Calculated properties

At the SevenNet-0 (machine-learned potential) level, Br1 N1 Nb1 (Pmn2_1, no. 31) shows a volume of the conventional unit cell (6 atoms) of 149.4 Å³.
According to r2SCAN, Ca1 Ni1 Zn1 (Imma, no. 74) has a volume of the conventional unit cell (12 atoms) of 205.2 Å³.
According to PBEsol, Co1 Ga1 Ge2 (Cmcm, no. 63) has a volume of the conventional unit cell (Z = 4) of 235.2 Å³.
At the LDA level, Sb4 Sn3 (P6_3/m, no. 176) shows a volume of the conventional unit cell of 516.8 Å³ and a number of formula units Z of 2.
At the HSE06 level, RbZn2I5 (C2) shows a volume of the conventional unit cell of 709.3 Å³ and a number of atoms in the cell of 16.
According to PBE, Ge1 N8 Si5 (I-4, no. 82) has a volume of the conventional unit cell of 281.2 Å³ and a number of formula units Z of 2.
At the PET-MAD-S 1.6 (machine-learned potential) level, Au1 Sb3 Sn4 (Pmn2_1, no. 31) shows a volume of the conventional unit cell (Z = 2) of 565.8 Å³.
At the PET-OMat-S (machine-learned potential) level, Cs1 In2 Rb3 Te4 Tl2 (Pm, no. 6) shows a volume of the conventional unit cell of 542.1 Å³ and a number of formula units Z of 1.
At the r2SCAN level, Lu2PI (R-3m) shows a volume of the conventional unit cell (hexagonal axes, Z = 3) of 300.2 Å³ and a volume per atom of 25.02 Å³.
At the HSE06+D3 level, I2 Nb1 O1 (C2, no. 5) shows a volume of the conventional unit cell of 411.4 Å³, a number of formula units Z of 4 and a volume per atom of 25.71 Å³.
At the vdW-DF-C09 level, F6 Hf1 Li1 Rb1 (P312, no. 149) shows a volume of the conventional unit cell (Z = 1) of 151.8 Å³ and a volume per atom of 16.87 Å³.
According to r²SCAN+rVV10, Li1 Te7 (Pm-3m, no. 221) has a volume of the conventional unit cell of 242.5 Å³ and a number of formula units Z of 1.